First-principles data

ordered Cd0.2Zn0.8O in R3m, +3% biaxial strain in the (0001) plane | PBEsol (remark: without LO-TO splitting) | top optical phonon 540 cm-1
Mo2Y2C3 in C2/m | r2SCAN with the coupling to phonons | Sommerfeld coefficient γ in r2SCAN 4.03 mJ/(mol K²)
amorphous (Ta2O5)0.76(Bi2O3)0.24 | r2SCAN+rVV10 (remark: a learned potential made the glass) | harmonic heat capacity (100 K) 0.129 J/(g K) | harmonic heat capacity (150 K) 0.182 J/(g K) | harmonic heat capacity (200 K) 0.222 J/(g K) | harmonic heat capacity (250 K) 0.253 J/(g K) | harmonic heat capacity (300 K) 0.275 J/(g K) | harmonic heat capacity (400 K) 0.305 J/(g K)
ZnAuMg in Cmcm | r2SCAN | colour CIELAB (L*) 88 | colour CIELAB (a*) -4 | colour CIELAB (b*) 5 | colour CIELAB (C*) 7
NiAu5In4 in C2/m | r2SCAN+rVV10 | volume 20.0 Å³/atom
MoTa4 in R-3m | PET-MAD-S 1.6 (machine-learned potential) | lowest optical phonon at the zone centre (negative if imaginary) 112.2 cm⁻¹
ordered Y2S0.5Te2.5 in C2/m | HSE06 (remark: doubtful) | calculated band gap 0.27 eV
TiHf2S2Se4 in P-3m1 | r2SCAN+rVV10 | lattice constant a 3.648 Å | lattice constant c 18.08 Å | density 6.252 g/cm³ | mean distance to the nearest neighbour 2.589 Å
Ba2IrO6 in Fm-3m | r2SCAN (remark: metallic, and in good metals electrons carry most of the heat) | bulk over shear modulus 2.71 | longitudinal sound speed 3.73 km/s | transverse sound speed 1.86 km/s | mean sound speed 2.08 km/s | Debye temperature 250 K | minimum lattice thermal conductivity 0.68 W/(m K)
NbTe4(100) [P4/mcc]/YTaO4(11-1) [P2/c] interface | r2SCAN+rVV10 (remark: this method failed a lab check: work of separation) | work of separation 0.34 J/m²
Si2Se in Pmmn | r2SCAN+rVV10 | net moment 0.00 μB/atom
RuMo3 in Pm-3n, V_Mo^× center, 32-atom cell | PBEsol | density of states within about 0.4 eV of the Fermi level 1.024 states/eV per atom
SrAs in Immm | PET-OMat-S (machine-learned potential) | lowest optical phonon at the zone centre (negative if imaginary) 77.38 cm⁻¹
amorphous Si67B21Al12 oxide | r2SCAN with HSE06's shift (remark: a learned potential made the glass) | calculated Tauc gap 7.532 eV | refractive index at 633 nm 1.484
CoMgH3 in Pm-3m | r2SCAN | electrons per atom (filled shells, Co 3d) 8.2 | band centre from the valence band top (filled shells, Co 3d) -1.70 eV | electrons per atom (filled shells, H 1s) 1.4 | band centre from the valence band top (filled shells, H 1s) -6.23 eV
Rb6SnCl8 in R-3 | r2SCAN+rVV10 | mean Bader charge (Rb) 0.86 e | mean Bader charge (Sn) 1.31 e | mean Bader charge (Cl) -0.81 e
CuNaPb2S2F2 in P-4m2 | PBEsol | hole mass (harmonic mean over directions) 1.089 m_e
amorphous AlN, Ta on Al's site, mean over sites | HSE06 (remark: this method missed its lab check in oxides; a learned potential made the glass) | vertical level above valence band (charge +2 to +1) 2.93 eV | vertical level below conduction band (charge +2 to +1) 0.62 eV | vertical level above valence band (charge +1 to +2) 1.13 eV | vertical level below conduction band (charge +1 to +2) 2.39 eV | vertical level above valence band (charge +1 to 0) 3.48 eV | vertical level below conduction band (charge +1 to 0) 0.08 eV
cubic GaKRb2F6 | r2SCAN | shear modulus 19 GPa | Young's modulus 50 GPa
Ag2CuSr8 in Cm | r2SCAN | magnetisation 0.017 T | spin polarisation at Fermi level 17 %
(112)-oriented CaSiP2O8 surface in C2/m, O termination above O and P | r2SCAN | surface energy 0.73 J/m2
Sn3TiO8 in Immm, small electron polaron | r2SCAN | trapping energy 0.31 eV | level below conduction band 1.04 eV | distortion energy 0.73 eV | hopping barrier 0.23 eV
Fddd TiSi2(010) on Fd-3m C(100) | r2SCAN+rVV10 with HSE06 band edges (remark: this method failed a lab check: a barrier's change between two metals on one substrate) | electron barrier 4.19 eV | hole barrier 1.12 eV
ZnMg2SeS2 in Cmc2_1, F_Se center | r2SCAN with HSE06 band edges | zero phonon line (hole capture at charge 0) 2.71 eV | relaxation energy (hole capture at charge 0) 1.23 eV | mean phonon energy (hole capture at charge 0) 26 meV | lower bound on the Huang Rhys factor (hole capture at charge 0) 48.3 | classical barrier to nonradiative capture (hole capture at charge 0) 0.44 eV | emission peak if radiative (hole capture at charge 0) 1.48 eV